First-principles data

Formula; Symmetry; Case; Theory; Remark; Result
Cu₂Ag; P4/nmm; -; r²SCAN; -; "mass density 9.274 g/cc; mean nearest-neighbor separation 2.491 Å; unit-cell edge length a 3.623 Å; unit-cell edge length c 6.409 Å; mean Ag-site bond distance (CN = 9) 2.710 Å"
LaTaN₃; Cm; -; r²SCAN; -; average electron effective mass 0.91 mₑ
Sc2AgAl; P4/mmm; -; r²SCAN; -; "ε2^inter(3 eV) 9.1; ε2^inter(5 eV) 7.1"
Ca₂IrP₂; C2/m; -; r²SCAN; -; "C11 125 GPa; C12 47.8 GPa; C13 68.0 GPa; C22 167 GPa; C23 45.6 GPa; C33 119 GPa"
Rb₂CdPb; Cmcm; (310) face; r2SCAN+rVV10; perhaps lowered by a distortion; γ_surf 0.39 J/m2
Ir₂AuIn₄; R3̄m; -; r²SCAN; -; bulk modulus 101 GPa
ReAlSi; I4mm; -; HSE06; -; computed min. direct gap 1.40 eV
dichromium boride (Cr₂B); Fddd; Cu in dilute solid solution; r²SCAN; it replaces Cr; "ΔH_sol at saturation 1.20 eV; ΔV 1.3 Å³ per solute atom"